| Compound | Symmetry | Method | Remark | Result |
|---|---|---|---|---|
| ordered Ga₀.₅Al₀.₅Sb | No. 8 | PET-MAD-S 1.6 (machine-learned potential) | doubtful: the cell is unstable against strain in DFT | bulk modulus K 31 GPa |
| Tm2AgIn | P4/mmm | PBEsol, quasi-harmonic to first order | - | mean linear CTE (300–1000 K, PBEsol) 13.4 ppm/K; orientationally averaged linear TEC α at T = 300 K (GGA-PBEsol) 13.2 ppm/K; GGA-PBEsol mean Grüneisen coefficient at 300 K 1.63; αV BT (300 K, PBEsol) 2.92 MPa/K |